formula, space group, functional, computed band gap [eV]
Cs2CeYSe4, P-3m1, r2SCAN+rVV10, 0.75